| formula | space group | functional | result |
|---|---|---|---|
| cubic Mn-Co compound MnCo$_3$ | #225 | r2SCAN | unit cell volume 184.2 Å³; number of formula units Z 4; volume per atom 11.51 Å³ |
| Hg2Al7InSb8Te2 | Pm | PBEsol | conventional cell volume (20 atoms) 614.8 Å³; volume per atom 30.74 Å³ |
| LiNbO2 | P63/mmc | PBEsol | volume of the unit cell 75.22 Å³; number of atoms in the cell 8 |
| CsLuS2 | R-3m | PBEsol | conventional cell volume (hexagonal axes) 321.5 Å³; number of atoms in the cell 12 |
| hexagonal Nb-Sn compound Nb$_6$Sn$_5$ | #194 | r2SCAN | unit cell volume 437.6 Å³; number of atoms in the cell 22 |
| rhombohedral cadmium mercury zinc sulfide Cd$_2$Hg$_2$ZnS$_5$ | #160 | HSE06 | volume of the conventional unit cell (hexagonal axes, 30 atoms) 736.5 Å³; volume per atom 24.55 Å³ |
| rhombohedral Ba$_4$Pd$_4$Li$_3$AgZn$_4$ | #160 | PBEsol | unit-cell volume (hexagonal axes, Z = 3) 1133 Å³ |
| rhombohedral Pd-Au compound PdAu$_2$ | #166 | PET-OMat-S (machine-learned potential) | unit cell volume (hexagonal axes) 306.7 Å³; number of formula units Z 6 |
| cubic Co-In compound CoIn$_4$ | #229 | r2SCAN | conventional cell volume 229.9 Å³; number of atoms in the cell 10; volume per atom 22.99 Å³ |
| trigonal cesium rubidium gold fluoride CsRb$_2$AuF$_4$ | #164 | r2SCAN | cell volume 199.5 Å³; number of atoms in the cell 8 |
| orthorhombic Cd-Zn-Al compound Cd$_3$Zn$_2$Al | #65 | r²SCAN+D3(BJ)-ATM+SOC | unit cell volume (Z = 2) 226.6 Å³ |
| monoclinic lead erbium mercury selenide Pb$_4$Er$_4$HgSe$_{11}$ | #12 | r2SCAN | cell volume V (Z = 2) 1116 Å³ |